First-principles data

With r2SCAN meta-GGA, we obtain for Mo₄VTi₃ (space group Immm) a CIE L* of 82, a CIELAB a* (+ red, − green) of 0.00, a b* of 3 and a CIE 1976 a,b chroma of 3. Calculations on Nb₆SbTe (space group Pm3̄) with r2SCAN meta-GGA yield a CIE L* of 82, a CIELAB a* (+ red, − green) of -2, a b* of 3 and a CIE 1976 a,b chroma of 4. Calculations on RhFe₁₅ (space group Pm3̄m) with r2SCAN meta-GGA yield a CIE L* of 78, a CIELAB a* (+ red, − green) of 0.00, a b* of 4 and a CIE 1976 a,b chroma of 4. Calculations on Zn₂AuNi₃ (space group P4/mmm) with r2SCAN meta-GGA yield a CIE L* of 80, a CIELAB a* (+ red, − green) of 1, a b* of 10 and a CIE 1976 a,b chroma of 10. With r2SCAN+rVV10, we obtain for La₃CaAs₄ (space group Pm3̄m) a CIE L* of 58, a CIELAB a* (+ red, − green) of 0.00, a b* of -2 and a CIE 1976 a,b chroma of 2. With r2SCAN meta-GGA, we obtain for Pt2HfGe (space group Cmcm) a CIE L* of 76, a CIELAB a* (+ red, − green) of -2, a b* of 0.00 and a CIE 1976 a,b chroma of 2. Calculations on AuNiNbTi (space group P4mm) with r2SCAN meta-GGA yield a CIE L* of 81, a CIELAB a* (+ red, − green) of 1, a b* of 0.00 and a CIE 1976 a,b chroma of 1. With r2SCAN meta-GGA, we obtain for Bi₂Au₁₅Ca₂ (space group R3̄m) a CIE L* of 84, a CIELAB a* (+ red, − green) of -1, a b* of 8 and a CIE 1976 a,b chroma of 8. With r2SCAN meta-GGA, we obtain for Rh₇Y₄As₆ (space group Im3̄m) a CIE L* of 77, a CIELAB a* (+ red, − green) of -4, a b* of 10 and a CIE 1976 a,b chroma of 10. With r2SCAN meta-GGA, we obtain for Zr4NiCu (space group I422) a CIE L* of 82, a CIELAB a* (+ red, − green) of 3, a b* of 3 and a CIE 1976 a,b chroma of 4. Calculations on CuBaN (space group C2/c) with r2SCAN meta-GGA yield a CIE L* of 61, a CIELAB a* (+ red, − green) of 0.00, a b* of 6 and a CIE 1976 a,b chroma of 6. With r2SCAN+rVV10, we obtain for SnLa₄Te₃ (space group I4/mmm) a CIE L* of 63, a CIELAB a* (+ red, − green) of 0.00, a b* of 7 and a CIE 1976 a,b chroma of 7. With r2SCAN meta-GGA, we obtain for CuIrRu (space group P4/nmm) a CIE L* of 87, a CIELAB a* (+ red, − green) of 1, a b* of -1 and a CIE 1976 a,b chroma of 2. Calculations on Eu₄AsSe₃ (space group I4/mmm) with r2SCAN+rVV10 yield a CIE L* of 54, a CIELAB a* (+ red, − green) of 0.00, a b* of -3 and a CIE 1976 a,b chroma of 3. Calculations on TaZr₂Ca₃N₆ (space group C2/m) with r2SCAN meta-GGA yield a CIE L* of 51, a CIELAB a* (+ red, − green) of -2, a b* of -16 and a CIE 1976 a,b chroma of 16. With r2SCAN meta-GGA, we obtain for Hf2TiAlN (space group P4/mmm) a CIE L* of 75, a CIELAB a* (+ red, − green) of -3, a b* of -3 and a CIE 1976 a,b chroma of 4.